Calculated properties

C14H10N2 (space group No. 14) / PBEsol+D3 / cell volume V (52 atoms): 445.0 Å³
CuAl2-type Cr2B / LDA / cell volume (12 atoms): 107.0 Å³
CrN (space group I4/mmm) / PET-OMat-S (machine-learned potential) / unit cell volume (4 atoms): 35.17 Å³ / volume per atom: 8.793 Å³
LiMgSr2 (space group No. 99) / rVV10 / unit-cell volume (Z = 1): 142.9 Å³ / volume per atom: 35.72 Å³
CuAcTeO6 (space group No. 149) / MACE-MPA-0 (machine-learned potential) / unit-cell volume: 128.4 Å³ / number of atoms in the cell: 9 / volume per atom: 14.27 Å³
Ni (space group Fm-3m) / PBE / unit cell volume (4 atoms): 43.16 Å³
NiCoGe2 (space group No. 26) / PBE / volume of the unit cell: 108.0 Å³ / number of atoms in the cell: 8
Zn2Rh4HfLi (space group No. 123) / PET-MAD-S 1.6 (machine-learned potential) / unit cell volume: 112.1 Å³ / number of atoms in the cell: 8
ZrSnI6 (space group No. 148) / r2SCAN / conventional cell volume (hexagonal axes, 24 atoms): 987.3 Å³
WTl3Br8 (space group No. 36) / r²SCAN+U+rVV10 / cell volume: 1522 Å³ / number of atoms in the cell: 48
Pd3In2S2 (space group R-3m) / r2SCAN / volume of the unit cell (hexagonal axes, Z = 3): 398.4 Å³
hcp Ho (space group P63/mmc) / HSEsol / volume of the unit cell: 62.04 Å³ / number of atoms in the cell: 2
TaVP2 (space group No. 44) / PET-MAD-S 1.6 (machine-learned potential) / cell volume (Z = 2): 116.3 Å³ / volume per atom: 14.54 Å³
WUN4 (space group No. 123) / PBEsol / conventional cell volume: 64.36 Å³ / number of atoms in the cell: 6
SrScIn (space group P4/nmm) / PET-OMAD-S (machine-learned potential) / volume of the unit cell: 186.3 Å³ / number of formula units Z: 2 / volume per atom: 31.04 Å³
NiCu2O3 (space group No. 12) / r2SCAN / unit cell volume: 115.4 Å³ / number of formula units Z: 2
Mg2CaSb2 (space group No. 164) / rev-vdW-DF2 / conventional cell volume: 141.0 Å³ / number of formula units Z: 1
GaBNAs (space group No. 187) / PBE+D3(BJ) / cell volume (4 atoms): 67.08 Å³
Sc2S2BrI (space group No. 25) / HSE06+D3 / cell volume: 169.9 Å³ / number of formula units Z: 1
Cd6Se5S (space group No. 189) / r2SCAN / volume of the unit cell (Z = 1): 274.8 Å³
LiRb2SbF6 (space group No. 225) / HSE06 / conventional cell volume (40 atoms): 650.1 Å³
AlInPAs (space group No. 160) / PBEsol / unit-cell volume (hexagonal axes, 12 atoms): 288.5 Å³ / volume per atom: 24.04 Å³
ordered Mg0.25Zn0.75O (space group No. 6) / rigid-ion Morse (force field) / unit-cell volume: 93.90 Å³ / number of atoms in the cell: 8
ordered Ir2Te0.5Se2.5 (space group No. 18) / r²SCAN+rVV10 / cell volume: 378.2 Å³ / number of atoms in the cell: 20